First-principles data

GAM predicts that HfTaAu in P4/nmm, No. 129 has a cell volume (Z = 2) of 115.9 Å³. GGA-PBEsol gives Cu₂CdGeTe₂Se₂ in Fmm2, No. 42 a cell volume (32 atoms) of 806.7 Å³ and a volume per atom of 25.21 Å³. PET-OMat-S (machine-learned potential) gives CuPbBi₂ in P4/mmm, No. 123 a cell volume (Z = 1) of 107.4 Å³. MACE-MPA-0 (machine-learned potential) gives Ti2TaAl in Fm-3m a cell volume of 257.6 Å³, a number of formula units Z of 4 and a volume per atom of 16.10 Å³. PET-OMat-S (machine-learned potential) gives ZrAlInC in P-6m2, No. 187 a cell volume (8 atoms) of 136.2 Å³. r²SCAN gives V5P3N in P63/mcm a cell volume (Z = 2) of 205.0 Å³ and a volume per atom of 11.39 Å³. r²SCAN predicts that CSi₇ in Pm, No. 6 has a cell volume of 138.6 Å³ and a number of formula units Z of 1. SCAN predicts that CsCl-type HfRh has a cell volume (Z = 1) of 33.68 Å³ and a volume per atom of 16.84 Å³. r²SCAN gives In₄PAsSb₂ in Ama2, No. 40 a cell volume (32 atoms) of 992.9 Å³. r²SCAN gives LiYSbAs in P4/nmm, No. 129 a cell volume (Z = 2) of 175.4 Å³. MACE-MPA-0+D3(BJ) (machine-learned potential) predicts that Cd₂SeTe in R3m, No. 160 has a cell volume (hexagonal axes) of 382.8 Å³ and a number of formula units Z of 3. r2SCAN+rVV10 predicts that Tl₂Ag₂HfSe₄ in C2/m, No. 12 has a cell volume of 437.8 Å³ and a number of formula units Z of 2. GGA-PBEsol gives HfNiGe₂ in P4/nmm, No. 129 a cell volume of 123.9 Å³, a number of formula units Z of 2 and a volume per atom of 15.48 Å³. GGA-PBEsol gives MgZnTe₂ in P3m1, No. 156 a cell volume of 244.6 Å³ and a number of atoms in the cell of 8. PET-MAD-S 1.6 (machine-learned potential) predicts that Hf₂InC MAX phase has a cell volume (Z = 2) of 139.7 Å³. AM05 predicts that Li₂HfMoO₆ in R3, No. 146 has a cell volume (hexagonal axes) of 338.9 Å³ and a number of atoms in the cell of 30. r²SCAN predicts that Mo₂Ga₂C in P6₃/mmc, No. 194 has a cell volume (Z = 2) of 145.0 Å³ and a volume per atom of 14.50 Å³. PET-OMAD-S (machine-learned potential) gives zinc-blende BeSe in F-43m, No. 216 a cell volume of 135.1 Å³ and a number of formula units Z of 4. GGA-PBEsol predicts that Rb₂NaSbO₄ in I-4, No. 82 has a cell volume of 314.9 Å³ and a number of formula units Z of 2. GGA-PBEsol predicts that RuCo₄NiAl₂ in R-3m, No. 166 has a cell volume (hexagonal axes) of 276.0 Å³, a number of atoms in the cell of 24 and a volume per atom of 11.50 Å³. r2SCAN+D4 predicts that Rb₂O₆IBr in R3m, No. 160 has a cell volume (hexagonal axes) of 543.7 Å³, a number of atoms in the cell of 30 and a volume per atom of 18.12 Å³. MACE-MPA-0 (machine-learned potential) predicts that A-type Sc₂O₃ has a cell volume (5 atoms) of 56.28 Å³ and a volume per atom of 11.26 Å³. r²SCAN predicts that MgIr₂O₆ in P-31m, No. 162 has a cell volume (Z = 1) of 99.81 Å³. PBEsol+D3(BJ) gives K₈TeSe₃ in Pm-3m, No. 221 a cell volume of 431.9 Å³ and a number of atoms in the cell of 12. HSE06 predicts that AlSbO₄ in I4₁md, No. 109 has a cell volume (Z = 4) of 243.8 Å³. r²SCAN gives PtGeO₃ in C2/c, No. 15 a cell volume of 1694 Å³ and a number of atoms in the cell of 160. PET-OMAD-S+D3(BJ) (machine-learned potential) predicts that Mg₃Zn₂HgO₆ in C2, No. 5 has a cell volume of 297.3 Å³ and a number of formula units Z of 2. SevenNet-0 (machine-learned potential) gives ZrCrN₂ in P-6m2, No. 187 (remark: not the ground state) a cell volume (4 atoms) of 50.81 Å³ and a volume per atom of 12.70 Å³. PBE+U gives PdMnBO4 in Pnma a cell volume of 382.8 Å³, a number of atoms in the cell of 28 and a volume per atom of 13.67 Å³. r²SCAN predicts that TiTaN₂ in R-3m, No. 166 has a cell volume (hexagonal axes, Z = 3) of 120.8 Å³. r2SCAN+U predicts that NiAlIrO₆ in P-31c, No. 163 has a cell volume of 178.0 Å³, a number of formula units Z of 2 and a volume per atom of 9.890 Å³. r²SCAN gives NaOCN in R3m, No. 160 a cell volume (hexagonal axes, Z = 3) of 167.2 Å³.